Simulation summary

## WNbS3Se (space group P3m1)
r2SCAN+D3(BJ)-ATM results
unit cell volume (6 atoms): 117.0 Å³

## PbHf2ZrO7 (space group P21/m)
r2SCAN meta-GGA results
unit-cell volume: 319.1 Å³
number of atoms in the cell: 22
volume per atom: 14.51 Å³

## Fr4ClBr3 (space group Pm-3m)
vdW-DF2 results
unit cell volume (8 atoms): 418.7 Å³

## Sr2CaZr3N6 (space group C2/m)
HSE03 results
cell volume V: 337.4 Å³
number of atoms in the cell: 24
volume per atom: 14.06 Å³

## Al4SbP3 (space group P-43m)
DFT (PBEsol) results
cell volume: 179.6 Å³
number of formula units Z: 1
volume per atom: 22.45 Å³

## Ti2SiPb (space group Pmmm)
DFT-LDA results
remark: doubtful: the cell's symmetry or starting geometry may have kept it from a lower structure
cell volume V (Z = 1): 67.71 Å³

## cubic cadmium(II) sulfide (space group F-43m)
Stillinger-Weber (force field) results
unit-cell volume (Z = 4): 198.7 Å³

## In2GaAsSb2 (space group Imm2)
MACE-MPA-0 (machine-learned potential) results
unit cell volume (Z = 2): 381.6 Å³

## HfSi4C5 (space group I-4)
SevenNet-0 (machine-learned potential) results
volume of the conventional unit cell (20 atoms): 228.4 Å³
volume per atom: 11.42 Å³

## Cd2SSe (space group P3m1)
DFT-LDA results
volume of the conventional unit cell (4 atoms): 103.6 Å³
volume per atom: 25.91 Å³

## WRu3Si4 (space group R3)
HSE06 hybrid DFT results
unit cell volume (hexagonal axes): 316.7 Å³
number of atoms in the cell: 24
volume per atom: 13.20 Å³

## NbTi3O8 (space group P2/m)
DFT (PBEsol) results
unit-cell volume (Z = 1): 128.6 Å³
volume per atom: 10.71 Å³

## Hf4ON (space group P2/m)
r2SCAN+rVV10 results
volume of the unit cell (6 atoms): 90.84 Å³
volume per atom: 15.14 Å³

## PtIn6Ga2O8 (space group Fm-3m)
r2SCAN meta-GGA results
unit cell volume: 1009 Å³
number of atoms in the cell: 68

## lithium manganese arsenate (LiMnAsO4) (space group Pnma)
r2SCAN+U results
conventional cell volume (Z = 4): 325.4 Å³

## NaCdP (space group P4/nmm)
r2SCAN meta-GGA results
cell volume (6 atoms): 132.6 Å³
volume per atom: 22.10 Å³

## Zn2NBr (space group I-42d)
r2SCAN meta-GGA results
unit-cell volume: 282.4 Å³
number of atoms in the cell: 16

## Li2MoOF5 (space group Cm)
r2SCAN+U results
unit cell volume (Z = 2): 189.9 Å³

## Cu2Au4O3 (space group Pm)
r2SCAN meta-GGA results
cell volume V (72 atoms): 966.2 Å³

## pachnolite (NaCaAlF6·H2O)
r2SCAN meta-GGA results
volume of the unit cell (Z = 8): 978.2 Å³

## Ga4Sb3P (space group P-43m)
r2SCAN meta-GGA results
volume of the conventional unit cell (8 atoms): 211.9 Å³

## Cd2Zn3S5 (space group Imm2)
DFT (PBEsol) results
cell volume: 424.7 Å³
number of formula units Z: 2
volume per atom: 21.24 Å³

## neodymium ditelluride (NdTe2) (space group P4/nmm)
PBE0 results
volume of the conventional unit cell (6 atoms): 183.4 Å³
volume per atom: 30.57 Å³

## BaGa2Ge2 (space group I4/mmm)
DFT (PBEsol) results
unit cell volume (Z = 2): 227.1 Å³